- ordered In0.5Al0.5S (I4/mcm, no. 140): DFT (PBEsol) entropy at 298.15 K 62.98 J/(mol K)
- ordered SrTe0.5Se0.5 (R-3m, no. 166): r2SCAN+rVV10 isochoric heat capacity (50 K) 24.2 J/(mol K), isochoric heat capacity (100 K) 40.6 J/(mol K), isochoric heat capacity (200 K) 47.2 J/(mol K), isochoric heat capacity (298 K) 48.6 J/(mol K), isochoric heat capacity (600 K) 49.6 J/(mol K), isochoric heat capacity (1000 K) 49.8 J/(mol K)
- MoRu2Zn (P4/mmm, no. 123): r2SCAN meta-GGA energy above hull 45 meV/atom, cohesive energy 4.99 eV/atom, states at Fermi level 0.64 per eV per atom, unenhanced Sommerfeld coefficient 6.00 mJ/(mol K²), density 10.76 g/cm³
- AuIn2Sr (Cmcm, no. 63): r2SCAN meta-GGA energy above hull 5 meV/atom, cohesive energy 3.14 eV/atom, states at Fermi level 0.31 per eV per atom, unenhanced Sommerfeld coefficient 2.92 mJ/(mol K²), density 8.37 g/cm³, formation energy with spin-orbit coupling -0.649 eV/atom
- Ga2MnNi3 (P-3m1, no. 164): r2SCAN meta-GGA energy above hull 21 meV/atom, cohesive energy 4.18 eV/atom, states at Fermi level 0.59 per eV per atom, unenhanced Sommerfeld coefficient 8.34 mJ/(mol K²), density 8.55 g/cm³
- CeMoN3 (Pnma): r2SCAN meta-GGA energy above hull 0.0 meV/atom, cohesive energy 5.90 eV/atom, states at Fermi level 0.51 per eV per atom, unenhanced Sommerfeld coefficient 5.95 mJ/(mol K²), density 7.65 g/cm³
- CrF6KZn (P-31c, no. 163): r2SCAN+U vibrational entropy (50 K) 22.5 J/(mol K), vibrational entropy (100 K) 68.4 J/(mol K), vibrational entropy (200 K) 157.5 J/(mol K), vibrational entropy (298 K) 227.7 J/(mol K), vibrational entropy (600 K) 370.8 J/(mol K), vibrational entropy (1000 K) 482.4 J/(mol K)
- PdSb2Ti6 (P-62m, no. 189): r2SCAN meta-GGA energy above hull 45 meV/atom, cohesive energy 4.62 eV/atom, states at Fermi level 0.78 per eV per atom, unenhanced Sommerfeld coefficient 16.47 mJ/(mol K²), density 6.52 g/cm³, formation energy with spin-orbit coupling -0.473 eV/atom